NaBa3SbO6 (No. 167)
functional: r2SCAN, harmonic
mean force constant of Sb by r2SCAN: 538 N/m